Computed values

Task: estimate the r2SCAN result for Tl2MnSe2O6 (R-3m).
Answer: density 6.63 g/cm³ and cohesive energy 3.80 eV/atom

Q: What does r²SCAN+rVV10 give for BeIn2At4 (Fddd)?
A: The density is 6.01 g/cm³ and the energy above competing phases is 73 meV/atom.

Task: estimate the r2SCAN result for SnFe2MnS6 (P-3m1).
Answer: energy above competing phases 15 meV/atom

Q: What does r²SCAN+rVV10 give for Cd3AsI3 (Pmm2)?
A: The volume is 36.4 Å³/atom.

Task: estimate the PBEsol, quasi-harmonic to first order result for InTl2Dy (P4/mmm).
Answer: mean linear thermal expansion at 300 K by PBEsol 19.5 10⁻⁶/K, mean Grüneisen parameter at 300 K by PBEsol 2.08 and thermal pressure coefficient at 300 K by PBEsol 3.46 MPa/K

Q: What does r²SCAN+rVV10 give for Rb2SBr6 (Fm-3m)?
A: The energy of formation is -0.94 eV/atom.

Q: What does MACE-MPA-0 (machine-learned potential) give for Au2S (Pn-3m) (+2% biaxial strain in the (001) plane, other dimensions held)?
A: The energy relative to the unstrained cell is 7.532 meV/atom and the mean in-plane stress, positive in tension is 2.289 GPa.

Task: estimate the r2SCAN result for InCdNi3S2 (R-3m).
Answer: net moment 0.00 μB/atom

Q: What does PBEsol with the coupling to phonons give for ZnMgLi2 (Fm-3m)?
A: The Sommerfeld coefficient γ is 5.01 mJ/(mol K²).

Q: What does PBE give for ZrCuZn (Imma) (compare: structure)?
A: The volume in PBE is 16.15 Å³ per atom, the formation energy in PBE is -0.207 eV per atom and the largest moment on an atom in PBE is 0.59 μB.

Q: What does LDA give for GaAlAs2 (R-3m)?
A: The density of states within about 0.2 eV of the Fermi level is 0.493 states/eV per atom and the mean Fermi velocity is 7.426 10⁵ m/s.

Task: estimate the r2SCAN result for In5Ni3Cs2 (R-3m).
Answer: volume 35.9 Å³/atom

Task: estimate the r2SCAN result for CuBaF4 (Cmc21).
Answer: density 5.33 g/cm³, energy above competing phases 0 meV/atom and cohesive energy 4.61 eV/atom

Task: estimate the r²SCAN+rVV10 result for rocksalt ytterbium monosulfide (Fm-3m).
Answer: net moment 0.00 μB/atom

Q: What does PBE give for Ga3InAs2Sb2 (Pm) (remark: doubtful)?
A: The density of states within about 0.2 eV of the Fermi level is 0.069 states/eV per atom.

Q: What does PBEsol give for GaAlP2 (P-4m2)?
A: The lattice constant a is 3.859 Å, the lattice constant c is 10.90 Å, the density is 3.246 g/cm³ and the mean distance to the nearest neighbour is 2.361 Å.